First-principles data

[r²SCAN] Hf2 Mg1 Pt2 (111) surface (P4/mbm): surface energy = 1.73 J/m²
[BEEF-vdW] barium thioaluminate (BaAl2S4) (I422), (100) surface plane, 3.8 Å slab (remark: doubtful: it includes the strain energy of another functional's geometry): surface energy = 0.30 J/m²